Computed values

Task: estimate the DFT (r2SCAN) result for EuMgSi in Pnma.
Answer: unit cell volume 285.1 Å³ and number of atoms in the cell 12

Task: estimate the DFT (r2SCAN) result for Mn2FeCo in P4mm.
Answer: unit cell volume 296.4 Å³, number of formula units Z 6 and volume per atom 12.35 Å³

Task: estimate the PET-OMat-S (machine-learned potential) result for MnFe4 in Fmmm.
Answer: unit cell volume 225.7 Å³ and number of atoms in the cell 20

Q: What does r²SCAN+rVV10 give for LaGaSe2 in Pm?
A: The unit cell volume is 98.36 Å³, the number of formula units Z is 1 and the volume per atom is 24.59 Å³.

Task: estimate the revTPSS result for Sn2Ge3Si3 in Amm2.
Answer: unit cell volume 396.1 Å³, number of formula units Z 2 and volume per atom 24.76 Å³

Q: What does r²SCAN+U give for CsCr2F6 in Imma?
A: The unit cell volume is 578.5 Å³, the number of formula units Z is 4 and the volume per atom is 16.07 Å³.

Q: What does rSCAN give for MgScAg2 in Fm-3m?
A: The unit cell volume is 302.0 Å³ and the number of formula units Z is 4.

Task: estimate the r²SCAN+rVV10 result for PdGeS in Cc.
Answer: unit cell volume (Z = 4) 218.2 Å³

Q: What does DFT (r2SCAN) give for LaMgCu10 in Pmmm?
A: The unit cell volume (12 atoms) is 174.2 Å³ and the volume per atom is 14.52 Å³.

Task: estimate the SevenNet-0 (machine-learned potential) result for Nb2O2F3 in C2/c.
Answer: unit cell volume 383.2 Å³ and number of formula units Z 4

Task: estimate the BEEF-vdW result for VMo in Pm-3m.
Answer: unit cell volume (Z = 1) 29.09 Å³

Task: estimate the DFT (r2SCAN) result for SrCaO2 in P4/mmm.
Answer: unit cell volume (4 atoms) 62.36 Å³

Q: What does PET-OMAD-S+D3(BJ) (machine-learned potential) give for MoW3S6Se2 in Cm?
A: The unit cell volume is 408.8 Å³, the number of formula units Z is 2 and the volume per atom is 17.03 Å³.

Q: What does r²SCAN+U give for UO in R-3m?
A: The unit cell volume (hexagonal axes, Z = 3) is 93.42 Å³ and the volume per atom is 15.57 Å³.

Q: What does DFT (r2SCAN) give for Te in R-3?
A: The unit cell volume (hexagonal axes) is 663.2 Å³ and the number of atoms in the cell is 18.

Q: What does DFT (r2SCAN) give for CsCd2Sb2 in I4/mmm?
A: The unit cell volume is 349.8 Å³ and the number of formula units Z is 2.

Task: estimate the DFT (PBE) result for SiTi in I-4m2.
Answer: unit cell volume (Z = 2) 64.10 Å³ and volume per atom 16.02 Å³

Q: What does PET-OMat-S (machine-learned potential) give for TiNbNi2Cu2 in P-3m1?
A: The unit cell volume is 78.83 Å³ and the number of formula units Z is 1.

Q: What does DFT (PBEsol) give for Y2Au3Si in Pmm2?
A: The unit cell volume (Z = 1) is 121.9 Å³.

Task: estimate the DFT (PBEsol) result for Ta3In5 in Im-3m.
Answer: unit cell volume (16 atoms) 313.9 Å³

Q: What does MACE-MPA-0 (machine-learned potential) give for YRu3AlSn in P6/mmm?
A: The unit cell volume is 217.5 Å³ and the number of atoms in the cell is 12.

Task: estimate the DFT (r2SCAN) result for LiTi4O5 in I4/m.
Answer: unit cell volume (Z = 2) 183.0 Å³ and volume per atom 9.150 Å³

Q: What does PET-OMat-S (machine-learned potential) give for Cd2SeTe in P3m1?
A: The unit cell volume is 132.2 Å³ and the number of atoms in the cell is 4.

Task: estimate the PET-OMAD-S (machine-learned potential) result for MgS in F-43m.
Answer: unit cell volume 180.4 Å³ and number of atoms in the cell 8

Q: What does DFT (PBEsol) give for Mn2IrSi in F-43m?
A: The unit cell volume (16 atoms) is 191.3 Å³.

Q: What does DFT (PBE) give for Cs2LaInF6 in Fm-3m?
A: The unit cell volume is 1002 Å³, the number of atoms in the cell is 40 and the volume per atom is 25.04 Å³.

Task: estimate the DFT (r2SCAN) result for inverse spinel Mg2SnO4 in Imma.
Answer: unit cell volume (28 atoms) 323.1 Å³

Task: estimate the PBE+D3(BJ) result for NbReS2Se2 in P-6m2.
Answer: unit cell volume (6 atoms) 114.9 Å³

Q: What does DFT (r2SCAN) give for PbTi4S8 in R-3m?
A: The unit cell volume (hexagonal axes, Z = 3) is 870.5 Å³.

Q: What does DFT (LDA) give for LaAuZnSb2 in P3m1?
A: The unit cell volume is 130.8 Å³ and the number of formula units Z is 1.

Task: estimate the PET-OMat-S (machine-learned potential) result for Hg3BeSe2Te2 in Pmm2.
Answer: unit cell volume 238.1 Å³ and number of atoms in the cell 8

Task: estimate the DFT (r2SCAN) result for LaCoBC in Cc.
Answer: unit cell volume (Z = 4) 227.7 Å³